DFT results

* Pt2TlBi3 [Pm]: r2SCAN with spin-orbit coupling mean spin splitting at the Fermi level in r2SCAN 189 meV
* CsNbO3 [P4mm]: r2SCAN+rVV10 formation energy -2.73 eV per atom
* Cs2 Si1 Te4 Zn1 [C2]: r2SCAN+rVV10 volume 38.8 Å³ per atom
* Y2B2Br [P-6m2]: r2SCAN formation energy -0.93 eV per atom
* Au2 Cs1 Tl1 [Fm$\bar{3}$m]: r2SCAN density 9.67 g/cm³, energy above competing phases 262 meV/atom, cohesive energy 2.41 eV/atom, states at Fermi level 0.01 per eV per atom
* TlIn2GaTe4 [I222]: r2SCAN density 6.46 g/cm³, energy above competing phases 57 meV/atom, cohesive energy 2.77 eV/atom
* ZnMn3CrS5 [C2]: r2SCAN formation energy -0.97 eV per atom
* LiFeO(SO4) [P-1]: r2SCAN density 3.33 g/cm³, cohesive energy 4.64 eV/atom
* CsP3O8 [P1]: r2SCAN density 2.89 g/cm³, cohesive energy 5.06 eV/atom
* As2 Cu1 Gd1 [P2$_1$/m]: r2SCAN net magnetic moment 0.00 μB per atom
* V2B3 [Cmcm]: r2SCAN density 5.42 g/cm³, energy above competing phases -3 meV/atom, cohesive energy 6.43 eV/atom, states at Fermi level 0.39 per eV per atom
* Ni1 O3 Sc1 [R3]: r2SCAN density 4.96 g/cm³, energy above competing phases 60 meV/atom, cohesive energy 5.85 eV/atom
* Be1 Sn1 V6 [Pm$\bar{3}$]: PBE density 6.48 g/cm³, energy above competing phases 108 meV/atom, cohesive energy 4.87 eV/atom, states at Fermi level 1.41 per eV per atom
* Cl6 Fr2 Hf1 [Fm$\bar{3}$m]: DD-r2SCANH with spin-orbit coupling calculated band gap 7.54 eV
* Cl6 Fe1 Mn2 [Pnnm]: HSE06+D3 volume 21.1 Å³ per atom
* full-Heusler Co$_2$CrAl: r2SCAN+rVV10 density 7.24 g/cm³, energy above competing phases 72 meV/atom, cohesive energy 4.56 eV/atom, states at Fermi level 0.54 per eV per atom
* Y3AlBr3 [Pm-3m]: r2SCAN phonon-limited resistivity at 300 K along the best direction in r2SCAN 29.35 μΩ cm, ratio of the highest to the lowest resistivity by direction in r2SCAN 1, phonon-limited resistivity at 77 K by Ziman's formula in r2SCAN 4.82 μΩ cm, rise of the phonon-limited resistivity with temperature at 300 K in r2SCAN 0.36 % per K, Drude lifetime of the electrons at 300 K in r2SCAN 21.0 fs, plasma energy in r2SCAN 2.82 eV
* LiFe6Ge4 [R-3m]: r2SCAN formation energy -0.11 eV per atom
* Ge1 I2 La2 [R$\bar{3}$m]: rev-vdW-DF2 net magnetic moment 0.00 μB per atom
* PrRh6B2C [I4/mmm]: r2SCAN+rVV10 volume 13.2 Å³ per atom
* Ca1 P2 Pd2 [I4/mmm]: PBEsol resistivity at 300 K 18.0 μΩ cm
* aluminum orthoarsenate [I$\bar{4}$]: HSE06 calculated band gap 6.64 eV
* sodium azide [P4/mbm]: HSE06+D3 calculated least direct gap 4.79 eV, density 2.13 g/cm³ [lab value: NaN3 (F5_1, trigonal, R-3m): density 1.846 g/cm³]
* Al2 Cu1 Li1 Si1 [P3m1]: r2SCAN density 3.19 g/cm³, energy above competing phases 255 meV/atom, cohesive energy 3.46 eV/atom, states at Fermi level 0.27 per eV per atom